Calculated properties

## magnesium nickel germanide (Mg$_5$Ni$_2$Ge) in I4/mcm
r²SCAN results
total magnetic moment: 0.00 μB/formula unit

## platinum gallium silicide (Pt$_3$Ga$_5$Si) in P3m1
r²SCAN results
total magnetic moment: 0.00 μB/formula unit

## Co-Pd-Ni compound CoPdNi$_2$ in P4/mmm
rVV10 results
total magnetic moment: 3.14 μB/formula unit

## In$_2$Te$_3$O$_9$ in P6$_3$/m
PBEsol results
total magnetic moment: 0.00 μB/formula unit

## cesium mercury americium selenide (CsHgAmSe$_3$) in Cmcm
r2SCAN+rVV10 results
total magnetic moment: 6.0 μB/formula unit

## thallium iron vanadium fluoride (Tl$_2$FeVF$_6$) in Immm
r2SCAN+U results
total magnetic moment: 0.00 μB/formula unit

## titanium vanadium carbide (TiV$_2$C) in P4/nmm
r²SCAN results
total magnetic moment: 0.00 μB/formula unit

## yttrium iron cobalt silicide (Y$_2$FeCoSi$_2$) in P$\bar{4}$m2
r²SCAN results
total magnetic moment: 0.31 μB/formula unit

## TiVO3 in R3c
PBEsol results
remark: not the ground state
total magnetic moment: 1.36 μB/formula unit

## Hf-Rh-Hg compound Hf$_3$Rh$_4$Hg$_2$ in I4/mmm
r2SCAN+rVV10 results
total magnetic moment: 0.00 μB/formula unit

## calcium actinium silicide (CaAcSi$_2$) in Pmmn
r²SCAN results
remark: the magnetic order is undecided
total magnetic moment: 0.57 μB/formula unit

## lithium molybdenum technetium oxide (Li$_2$MoTcO$_6$) in R3
r2SCAN+U results
total magnetic moment: 0.00 μB/formula unit

## orthoferrite FeYbO$_3$
revPBE+D3 results
total magnetic moment: 3.71 μB/formula unit

## MgAlSiN3 in Cc
r²SCAN results
total magnetic moment: 0.00 μB/formula unit

## Co$_2$SbPO$_6$ in Cmcm
PBEsol results
remark: not the ground state
total magnetic moment: 6.0 μB/formula unit

## NbMnRhGa in F-43m
r²SCAN results
total magnetic moment: 0.00 μB/formula unit